Calculated properties

Calculations on L-SbOF with r²SCAN+rVV10 yield a modulus of rigidity of 21.6 GPa, an E-modulus of 53.5 GPa, a Poisson ratio (ν) of 0.24, a crystallographic density D_x of 5.38 g/cm3, a hydrostatic bulk modulus of 29.5 GPa and an elastic anisotropy (universal index) of 1.7. Calculations on CsFe2As2 (space group I4/mmm) with r2SCAN yield a modulus of rigidity of 24.9 GPa, an E-modulus of 60.5 GPa, a Poisson ratio (ν) of 0.22, a crystallographic density D_x of 5.39 g/cm3, a hydrostatic bulk modulus of 35.4 GPa and an elastic anisotropy (universal index) of 0.18. With r2SCAN, we obtain for Y2RhCu (space group P2_1/m) a modulus of rigidity of 23.0 GPa, an E-modulus of 63.2 GPa, a Poisson ratio (ν) of 0.37, a crystallographic density D_x of 6.68 g/cm3, a hydrostatic bulk modulus of 80.2 GPa and an elastic anisotropy (universal index) of 1.5. Calculations on K2CeAg2Se4 (space group C2/m) with r²SCAN+rVV10 yield a modulus of rigidity of 18.6 GPa, an E-modulus of 47.5 GPa, a Poisson ratio (ν) of 0.28, a crystallographic density D_x of 5.22 g/cm3, a hydrostatic bulk modulus of 35.2 GPa and an elastic anisotropy (universal index) of 0.40. With r2SCAN, we obtain for La2Pt2O7 (space group Fd-3m) a modulus of rigidity of 78 GPa and an E-modulus of 206 GPa. Calculations on olivine-type CaMnGeO4 with r²SCAN+U yield a modulus of rigidity of 45.9 GPa, an E-modulus of 120 GPa, a Poisson ratio (ν) of 0.31, a crystallographic density D_x of 4.08 g/cm3, a hydrostatic bulk modulus of 102 GPa and an elastic anisotropy (universal index) of 0.16. With r2SCAN, we obtain for La3Rh4P4 (space group Immm) a modulus of rigidity of 66.9 GPa, an E-modulus of 173 GPa, a Poisson ratio (ν) of 0.29, a crystallographic density D_x of 7.72 g/cm3, a hydrostatic bulk modulus of 137 GPa and an elastic anisotropy (universal index) of 0.08. Calculations on Ti3In5 (space group Pmmm) with r2SCAN yield a modulus of rigidity of 50.0 GPa, an E-modulus of 125 GPa, a Poisson ratio (ν) of 0.25, a crystallographic density D_x of 7.42 g/cm3, a hydrostatic bulk modulus of 84.9 GPa and an elastic anisotropy (universal index) of 0.15. With r²SCAN+rVV10, we obtain for SrLa4Se5 (space group I4/mmm) a modulus of rigidity of 34.7 GPa, an E-modulus of 89.3 GPa, a Poisson ratio (ν) of 0.29, a crystallographic density D_x of 6.07 g/cm3, a hydrostatic bulk modulus of 69.2 GPa and an elastic anisotropy (universal index) of 2.6. Calculations on Cs3Ru2Cl9 (space group P6_3/mmc) with r²SCAN+rVV10 yield a modulus of rigidity of 10.1 GPa, an E-modulus of 25.2 GPa, a Poisson ratio (ν) of 0.25, a crystallographic density D_x of 3.95 g/cm3, a hydrostatic bulk modulus of 17.0 GPa and an elastic anisotropy (universal index) of 0.09. Calculations on phi-AgIn2 (space group I4/mcm) with r2SCAN yield a modulus of rigidity of 15 GPa and an E-modulus of 42 GPa. Calculations on CdSc2O4 (space group Pnma) with r2SCAN yield a modulus of rigidity of 52 GPa and an E-modulus of 140 GPa.